Calculated properties

| crystal | space group | functional | result | experiment |
|---|---|---|---|---|
| tetragonal intermetallic Na<sub>3</sub>Sn<sub>5</sub> | I4/mmm | r2SCAN meta-GGA | net moment 0.00 μB per atom | - |
| GeSbCl | P3m1 | r²SCAN+rVV10 | net moment 0.00 μB per atom | - |
| trigonal intermetallic LiSc<sub>3</sub>Al<sub>2</sub> | P-3m1 | DFT (PBE) | density 2.73 g/cm³; energy above competing phases 11 meV/atom; cohesive energy 3.79 eV/atom; states at Fermi level 0.85 per eV per atom | - |
| tetragonal magnesium aluminum silicide (Mg<sub>2</sub>AlSi<sub>3</sub>) | P4/mmm | r2SCAN meta-GGA | width of the hyperbolic range of photon energy 0.26 eV; chroma C* 7; lightness L* 85; redness a* 4; yellowness b* -6; least plasma energy over polarisations 6.64 eV | - |
| orthorhombic potassium nickel telluride (K<sub>2</sub>NiTe<sub>2</sub>) | Immm | HSE06 hybrid DFT | computed least direct gap 2.24 eV | - |
| orthorhombic cesium niobate (CsNbO<sub>3</sub>) | Pbcm | HSE06 hybrid DFT | computed least direct gap 5.62 eV | - |
| WS2, doped with 10^20.6 cm⁻³ Ta, grown at 950 °C with anion share 0.3 | - | r²SCAN | log10 of the holes per cm³ 20.60; supersaturation -0.0864 eV | - |
| Li6Mg4O7 | R-3m | r2SCAN meta-GGA | energy above competing phases 27 meV/atom | - |
| rhombohedral silver lead fluoride (AgPbF<sub>3</sub>) | R3c | r²SCAN+rVV10 | density 8.00 g/cm³; energy above competing phases 28 meV/atom; cohesive energy 3.77 eV/atom | - |
| K | Fm-3m | DFT (PBEsol) | computed band gap 0.00 eV | K (bcc, Im-3m): band gap = 0 eV (a metal, no gap) |
| pseudocubic cadmium indium selenide | - | HSE06+D3 | computed least direct gap 1.90 eV; density 5.65 g/cm³; energy above competing phases -26 meV/atom | smallest direct gap = 1.72 eV (pseudocubic, 300 K, optical), density = 5.54 g/cm³ (tetragonal pseudocubic) |
| orthorhombic intermetallic TiVNi | Cmcm | r2SCAN meta-GGA | energy of formation -0.22 eV per atom | - |